First-principles data

Within PBE0, F on O's site next to interstitial H in monoclinic ZrO2 in P21/c is found to have an E_bind (energy cost of separating the pair) for F_O (q = +1) + H_i (q = +1) → (F_O–H_i) (q = +2) of -0.11 eV and an E_bind (energy cost of separating the pair) for F_O (q = +1) + H_i (q = -1) → (F_O–H_i) (q = 0) of 0.36 eV.
The Si_N–O_i pair in β-silicon nitride in P63/m was studied in PBE0 (remark: Si_N–O_i(+1) can rearrange into a lower defect; the host may rearrange around Si_N–O_i(+1); Si_N–O_i can rearrange into a lower defect), where its E_bind (energy cost of separating the pair) for Si_N (q = +1) + O_i (q = 0) → (Si_N–O_i) (q = +1) equals 2.88 eV.
The S_O–Na_i pair in α-quartz silicon dioxide in P3221 was studied in HSE06, where its E_bind (energy cost of separating the pair) for S_O (q = 0) + Na_i (q = 0) → (S_O–Na_i) (q = 0) equals 0.48 eV.
Within HSE06, the P_Se–H_i pair in 2H-tungsten diselenide is found to have an E_bind (energy cost of separating the pair) for Fermi level at the valence band maximum of 1.32 eV, an E_bind (energy cost of separating the pair) for Fermi level in the middle of the gap of 1.46 eV, an E_bind (energy cost of separating the pair) for Fermi level at the conduction band minimum of 1.19 eV and an E_bind (energy cost of separating the pair) for neutral defects of 2.50 eV.
Within r²SCAN, the V_As–V_Ga pair in gallium(III) arsenide (remark: v_As can rearrange into a lower defect; v_Ga can rearrange into a lower defect) is found to have an E_bind (energy cost of separating the pair) for V_As (q = +1) + V_Ga (q = -1) → (V_As–V_Ga) (q = 0) of 2.03 eV and an E_bind (energy cost of separating the pair) for V_As (q = +1) + V_Ga (q = -3) → (V_As–V_Ga) (q = -2) of 1.91 eV.
As on Si's site next to interstitial Si in diamond cubic Si in Fd-3m was studied in HSE06 (remark: As_Si–Si_i(-1) has rearranged away from the named sites), where its E_bind (energy cost of separating the pair) for Fermi level at the conduction band minimum equals 1.32 eV.
The La_Hf–W_Hf pair in HZO in Pc (an ordered alloy) was studied in PBE0, where its E_bind (energy cost of separating the pair) for La_Hf (q = 0) + W_Hf (q = +2) → (La_Hf–W_Hf) (q = +2) equals 0.26 eV, its E_bind (energy cost of separating the pair) for La_Hf (q = -1) + W_Hf (q = +2) → (La_Hf–W_Hf) (q = +1) equals 0.51 eV, its E_bind (energy cost of separating the pair) for La_Hf (q = -1) + W_Hf (q = +1) → (La_Hf–W_Hf) (q = 0) equals 0.32 eV, its E_bind (energy cost of separating the pair) for La_Hf (q = -1) + W_Hf (q = 0) → (La_Hf–W_Hf) (q = -1) equals 0.06 eV and its E_bind (energy cost of separating the pair) for La_Hf (q = -1) + W_Hf (q = -1) → (La_Hf–W_Hf) (q = -2) equals 0.00 eV.
Within HSE06, the Mg_Ga–Ga_i pair in monoclinic gallia is found to have an E_bind (energy cost of separating the pair) for Fermi level at the host's own trapped hole's level of 0.95 eV, an E_bind (energy cost of separating the pair) for Fermi level in the middle of the gap of 1.66 eV, an E_bind (energy cost of separating the pair) for Fermi level at the conduction band minimum of 0.47 eV and an E_bind (energy cost of separating the pair) for neutral defects of 3.86 eV.
Within HSE06, Mg on Hf's site next to interstitial Li in monoclinic HfO2 in P21/c (remark: some electrons of Li_i(-1) may be the host's own) is found to have an E_bind (energy cost of separating the pair) for Fermi level at the conduction band minimum of 0.71 eV.
The La_Al–Y_Al pair in alpha-aluminium oxide in R-3c was studied in HSE06 (remark: some electrons of La_Al–Y_Al(-2) may be the host's own), where its E_bind (energy cost of separating the pair) for La_Al (q = 0) + Y_Al (q = 0) + 2 e⁻ → (La_Al–Y_Al) (q = -2) equals 0.43 eV.
Mg on In's site next to interstitial H in zinc-blende InP in F-43m was studied in HSE06, where its E_bind (energy cost of separating the pair) for Fermi level at the valence band maximum equals 0.67 eV, its E_bind (energy cost of separating the pair) for Fermi level in the middle of the gap equals 0.67 eV, its E_bind (energy cost of separating the pair) for Fermi level at the conduction band minimum equals 0.61 eV and its E_bind (energy cost of separating the pair) for neutral defects equals 2.02 eV.
Within r²SCAN, the F_O–N_O pair in C-type yttrium(III) oxide is found to have an E_bind (energy cost of separating the pair) for F_O (q = +1) + N_O (q = +2) → (F_O–N_O) (q = +3) of -0.48 eV, an E_bind (energy cost of separating the pair) for F_O (q = +1) + N_O (q = 0) → (F_O–N_O) (q = +1) of 0.08 eV, an E_bind (energy cost of separating the pair) for F_O (q = +1) + N_O (q = -1) → (F_O–N_O) (q = 0) of 0.39 eV and an E_bind (energy cost of separating the pair) for F_O (q = -1) + N_O (q = -1) → (F_O–N_O) (q = -2) of -0.14 eV.
Within HSE06, the Zn_Ga–V_Ga pair in CuAu-type InGaAs2 (an ordered alloy) (remark: Zn_Ga–v_Ga(-2) is lower with its parts further apart; the host may rearrange around Zn_Ga–v_Ga(-2); Zn_Ga–v_Ga can rearrange into a lower defect; v_Ga can rearrange into a lower defect) is found to have an E_bind (energy cost of separating the pair) for Fermi level in the middle of the gap of -0.06 eV and an E_bind (energy cost of separating the pair) for Fermi level at the conduction band minimum of -0.44 eV.
The B_Ge–Sn_Ge pair in germanium was studied in HSE06, where its E_bind (energy cost of separating the pair) for Fermi level at the valence band maximum equals 0.14 eV, its E_bind (energy cost of separating the pair) for Fermi level in the middle of the gap equals 0.14 eV, its E_bind (energy cost of separating the pair) for Fermi level at the conduction band minimum equals 0.14 eV and its E_bind (energy cost of separating the pair) for neutral defects equals 0.14 eV.
Within r²SCAN, the Al_Ge–N_O pair in hexagonal germanium oxide is found to have an E_bind (energy cost of separating the pair) for Al_Ge (q = 0) + N_O (q = +1) → (Al_Ge–N_O) (q = +1) of 1.48 eV, an E_bind (energy cost of separating the pair) for Al_Ge (q = 0) + N_O (q = 0) → (Al_Ge–N_O) (q = 0) of 0.87 eV, an E_bind (energy cost of separating the pair) for Al_Ge (q = -1) + N_O (q = 0) → (Al_Ge–N_O) (q = -1) of -0.36 eV and an E_bind (energy cost of separating the pair) for Al_Ge (q = -1) + N_O (q = -1) → (Al_Ge–N_O) (q = -2) of -1.22 eV.
The C_N–Li_Ga pair in gallium(III) nitride was studied in HSE06 (remark: C_N–Li_Ga(+3) can rearrange into a lower defect; C_N–Li_Ga can rearrange into a lower defect; the host may rearrange around C_N(+3)), where its E_bind (energy cost of separating the pair) for C_N (q = +3) + Li_Ga (q = 0) → (C_N–Li_Ga) (q = +3) equals 5.82 eV.